Calculated properties

Ba2DySbO6 [Fm-3m] by DFT-PBEsol -> mass density 7.33 g/cc; vs observed: density = 7.259 g/cm³ (cubic)